| Formula | Space group | Theory | Average interband contribution to Im(ε) in the 800–2500 nm range |
|---|---|---|---|
| La2PdGa3 | #69 | r²SCAN | 34 |
| MnCoB | #69 | r²SCAN | 39 |
| RhAuZn2 | #123 | r²SCAN | 32 |
| Y2VB6 | #191 | r²SCAN | 16 |